Simulation summary

AgCuRb₂S₄Zn₂ (space group C2/m) / r2SCAN meta-GGA / mean electron mass: 0.38 electron masses
Al₃N₄Sc (space group Cm), antisite aluminum on the scandium sublattice / r2SCAN with HSE06 band edges (remark: further charges may be stable; Its formation energy is below zero at every Fermi level, so either the crystal takes up this defect in bulk, or a competing phase that would limit it isn't listed) / transition level above valence band (+1/0): 0.44 eV / transition level below conduction band (+1/0): 4.58 eV
RaCuAmS3 (space group Cmcm) / HSE06 hybrid DFT / computed least direct gap: 1.75 eV
F₆K₂NaNp (space group P2₁/c) / r2SCAN meta-GGA / energy above hull: 55 meV/atom / cohesive energy: 4.64 eV/atom / density: 4.31 g/cm³ / formation energy with spin-orbit coupling: -3.368 eV/atom
Cu₂MgSc (space group P4/mmm) / PET-OMat-S (machine-learned potential) / lowest optical phonon at the zone centre (negative if imaginary): 114.5 cm⁻¹
CuSbYb (space group P6₃/mmc), neutral copper vacancy defect, 24-atom cell / r2SCAN meta-GGA / mean outward shift of the defect site's first shell of neighbours: -0.078 Å / largest shift of a host atom: 0.079 Å
LaPbRuSi (space group P2₁/m) / HSE06 hybrid DFT / energy of formation: -0.80 eV per atom
OSi₂Sr₆ (space group P2₁/c) / r2SCAN meta-GGA / energy of formation: -0.91 eV per atom
Ba3Si4P6 (space group P21/m) / r2SCAN+SOC (remark: The undoped crystal's own electrons and holes change the coefficient by 10 μV/K or more up to 10¹⁹ per cm³ at 900 K, and the second set's often at heavier doping and lower temperature too. Those values hang on the gap, and on giving electrons and holes the same relaxation time. r2SCAN usually makes a gap too narrow. HSE06 gives these bands a gap of 1.08 eV) / undoped Seebeck coefficient with scattering by density of states (600 K): -136 μV/K / undoped Seebeck coefficient with scattering by density of states (900 K): -204 μV/K
GaNbRu (space group P6̄2m) / r2SCAN meta-GGA / mean Bader charge (Nb): 1.16 e / mean Bader charge (Ru): -1.15 e / mean Bader charge (Ga): -0.02 e
Ga₆Ni₃Y₂ (space group P6̄2m) / r2SCAN meta-GGA / electrons per atom (filled shells, Y 4d): 2.0 / band centre from the Fermi level (filled shells, Y 4d): -2.50 eV / electrons per atom (filled shells, Ni 3d): 8.9 / band centre from the Fermi level (filled shells, Ni 3d): -1.84 eV / electrons per atom (filled shells, Ga 4s): 1.1 / band centre from the Fermi level (filled shells, Ga 4s): -6.49 eV
InLa₆Sb (space group P4/mmm) / r2SCAN meta-GGA / absorption of a small sphere in water (400 to 700 nm): 21 μm²/μm³ / absorption of a small sphere in water (700 to 1350 nm): 3.7 μm²/μm³
Na₃ScSe₆Y₂ (space group C2/m) / r2SCAN+rVV10 / electron density of states mass: 1.4 m_e / effective density of conduction states at 300 K: 3.9e+19 per cm³ / distance to the next conduction band: 0.29 eV / hole mass: 0.71 m_e / hole density of states mass: 1.4 m_e / effective density of valence states at 300 K: 4.1e+19 per cm³
O₅PPbV (space group P1̄) / r2SCAN+U / sizes of spin moments (with spin-orbit coupling, V): 1.53 μB
BaCa₃Zn₃ (space group R3̄m) / r2SCAN meta-GGA / energy of formation: -0.14 eV per atom
LaMn₃O₁₂Ti₄ (space group Im3̄) / r2SCAN+U / permittivity at 633 nm (ε1): 5.9 / permittivity at 633 nm (ε2): 1.4
Au₃Ca₂Ga₄Ni (space group P4̄m2) / r2SCAN meta-GGA / electrons per atom (filled shells, Ni 3d): 8.9 / band centre from the Fermi level (filled shells, Ni 3d): -1.61 eV / electrons per atom (filled shells, Au 5d): 9.6 / band centre from the Fermi level (filled shells, Au 5d): -5.36 eV / electrons per atom (filled shells, Ga 4s): 1.4 / band centre from the Fermi level (filled shells, Ga 4s): -6.56 eV
Cu₂HgSSnTe₃ (space group Cm) / r2SCAN+SOC (remark: The undoped crystal's own electrons and holes change the coefficient by 10 μV/K or more up to 10²⁰ per cm³ at 300 K, up to 10²⁰ at 600 K and up to 10²⁰ at 900 K, and the second set's often at heavier doping and lower temperature too. Those values, of which some even have their sign reversed, hang on the overlap, and on giving electrons and holes the same relaxation time. r2SCAN can close a real gap. HSE06 gives these bands a gap of 0.25 eV) / undoped Seebeck coefficient (third, 300 K): -1 μV/K / undoped Seebeck coefficient (third, 600 K): -15 μV/K / undoped Seebeck coefficient (third, 900 K): -25 μV/K
AlInN₂ (space group I4̄2d) / r2SCAN meta-GGA / hole mass (in the ab plane): 1.4 m_e / hole mass (along c): 0.85 m_e
Hf₂S₇SeTe₂ (space group P1) / SevenNet-l3i5+D3(BJ) (machine-learned potential) / shear modulus (Hill average): 20.32 GPa / Young's modulus (Hill average): 51.15 GPa / highest zone-centre vibration of the computed cell: 318.6 cm⁻¹ / energy of mixing from HfTeSe4 and HfTeS4 in the C2/m structure: -5.789 meV/atom / Poisson's ratio (Hill average): 0.259
C₁₀H₉CuN₃O₆PV (space group P1̄) / r2SCAN+rVV10 / energy of formation: -0.63 eV per atom
Mo₂RuTi (space group F4̄3m), at 9 GPa / HSE06 hybrid DFT / lowest optical phonon at the zone centre (negative if imaginary): 211.2 cm⁻¹
Y2NiIrSi4 (space group Amm2) / r2SCAN meta-GGA / volume: 17.0 Å³ per atom
HfSnS3Se (space group Pm) / SevenNet-0+D3(BJ) (machine-learned potential) / lowest optical phonon at the zone centre (negative if imaginary): 59.97 cm⁻¹